DFT results

Formula	Space group	Case	Theory	Remark	Result
ordered HgSe₀.₂Te₀.₈	No. 44	-	Stillinger-Weber (force field)	-	wavenumber of the lowest-lying optical phonon at the Brillouin zone centre (negative if imaginary) 32.28 cm-1
LaCuOS	P4/nmm	on the lattice of LaCuOSe	SCAN+rVV10	-	electron effective mass m* 0.35 m_e
Cd2ZnSe2S	Cmc21	-	HSE06, with r2SCAN's spin-orbit correction	-	computed band gap E_g in the photovoltaic cell 1.91 eV
GeSb₂Te₄	No. 160	temp. 300 K	r2SCAN+rVV10	-	force from third-order IFCs as % of that from second-order IFCs at classical thermal displacements 21; 100 × τ_4ph⁻¹/τ_total⁻¹ for heat-carrying modes 8; wave-like tunneling share of κ_L in percent 9
La₅FeAg₂(0 1 0) surface	No. 55	thickness t = 18.3 Å	r²SCAN	doubtful: it includes the strain energy of another functional's geometry	surface energy per unit area 0.7 J m⁻²
CuPt-ordered GaAs₀.₅P₀.₅	No. 160	V_As	HSE06	further charges may be stable	(0/+) thermodynamic transition level above the valence band edge 0.78 eV; (0/+) thermodynamic transition level below the conduction band edge 1.07 eV; (-/0) thermodynamic transition level above the valence band edge 0.84 eV; (-/0) thermodynamic transition level below the conduction band edge 1.01 eV; (2-/-) thermodynamic transition level above the valence band edge 1.49 eV; (2-/-) thermodynamic transition level below the conduction band edge 0.37 eV
SrNi₂Si	No. 59	-	SG4	-	DOS within ~0.2 eV of E_F 0.409 states/eV per atom
UPuN₂	No. 166	-	r²SCAN	-	nearest-neighbour U–N distance 2.39 Å; nearest-neighbour Pu–N distance 2.54 Å
Pt₅ZnGe	No. 123	-	r²SCAN	-	worst-axis ρ_0λ 11.9 ×10⁻¹⁶ Ω m²
BaCaMgSbAs	No. 36	-	r2SCAN+rVV10	-	u_rms(As) along a at 298 K 0.094 Å; rms vibrational amplitude of As in the b direction at 298 K 0.095 Å; square root of the c-axis mean-square displacement (MSD) of As at 298 K 0.093 Å
RaReN3	C2/c	-	r²SCAN	-	E above hull 0.0 meV/atom; energy of cohesion 5.29 eV atom⁻¹; density 7.61 g/cm3; formation energy per atom including spin-orbit coupling -0.598 eV atom⁻¹
Cu3AgCd2Ge2Te8	C2	-	TM	doubtful: it includes the strain energy of another functional's geometry	formation energy per atom -0.1 eV atom⁻¹
BiSiSe₃	No. 148	temp. 600 K	r2SCAN+rVV10	-	frequency ω at which the normalized cumulative κ_L of 100 nm grains reaches 50% 30 cm-1; frequency ω at which the normalized cumulative κ_L of 100 nm grains reaches 90% 77 cm-1
CuB₂GeO₆	No. 148	-	PBEsol	-	DOS within ~0.2 eV of E_F 0.476 states/eV per atom; spin polarisation near the Fermi level -100 %; largest local spin magnetic moment μ_spin 0.677 μB
C₁₇H₁₈O₃S	No. 2	-	HSE06	-	computed E_g^dir 4.51 eV; computed SOC-corrected band gap 4.51 eV
La₂Pd₄CuSb₃	No. 115	-	r²SCAN	-	ε_2^inter(3 eV) 10; ε_2^inter(5 eV) 6.9
Ba₂Ag₅In₄	No. 69	-	r²SCAN	-	hyperbolic window width 0.00 eV; ⟨ε_2^inter⟩ (800–2500 nm) 39
Ca3Hf2ZrN6	C2/m	-	r²SCAN	-	abs(C_Q) for Zr 14.3 MHz; frequency of the uppermost Zr NQR line 4.29 MHz
Pd(001)/BeO(101̄0)	-	-	r2SCAN+rVV10	-	interfacial distance 2.25 Å
Na₆PbO₅	No. 107	-	r²SCAN	-	average on-site IFC (Na) 67 N/m; average on-site IFC (Pb) 341 N/m; average on-site IFC (O) 126 N/m
FeAl2S4	I-42m	-	r²SCAN	-	volume 21 Å³ per atom
film of AlB2-type YSi₂(101̄1) on VB₂(101̄1)	-	-	r2SCAN+rVV10	-	ideal work of separation 2.05 J m⁻²; shortest interatomic distance across the interface 2.08 Å; work function difference (YSi₂ minus VB₂) -0.56 eV
Ni₃Te₄	No. 12	-	rMS-RPBEl	doubtful: it includes the strain energy of another functional's geometry	formation energy per atom -0.2 eV atom⁻¹
CaF2	Fm-3m	Na on Ca's site next to interstitial F	r²SCAN	-	(0/+) thermodynamic transition level above the valence band edge -0.13 eV; (-/0) thermodynamic transition level above the valence band edge 0.63 eV; (2-/-) thermodynamic transition level above the valence band edge 1.61 eV
C₆H₇NO₂S	No. 7	F_O, lattice site 2a (0.65 0.28 0.61), host decomposition products as atomic reservoirs	r2SCAN+rVV10 with HSE06 band edges	-	defect formation enthalpy with the Fermi energy at midgap 1.89 eV
CsIn₂	No. 74	-	PBEsol	-	volume 35 Å³ per atom
C₆H₈CdN₁₀O₄	No. 15	-	r2SCAN+rVV10	-	in-plane effective electron mass m*_e,∥ 23 m_e; electron density-of-states effective mass 16 m_e; conduction band effective density of states N_c at 300 K 1.6e+21 per cm³; energy separation to the next conduction band 0.00 eV; effective mass of holes 12 m_e; in-plane hole effective mass 8.4 m_e
LaRuSiN(0 0 1) surface	No. 129	-	r²SCAN	-	vacuum work function 2.3 eV
rock-salt MgSe	-	Ir_Mg, 1-in-16 replacement	r²SCAN	-	total magnetization of the cell 0.999 μB; largest local spin magnetic moment μ_spin 0.599 μB
C₅H₁₀N₇NaO₂	No. 2	-	HSE06	-	computed VBM–CBM gap 6.4 eV
RbSb2O4(PO4)	C2/c	-	r2SCAN shifted to the HSE06 gap	-	principal refractive index at 589 nm (32° from a) 1.74; RI at 589 nm (26° from the c axis) 1.75; n (E ∥ b, λ = 589 nm) 1.76
Tl₃VF₆	No. 166	-	r2SCAN+U	-	bulk elastic modulus 28 GPa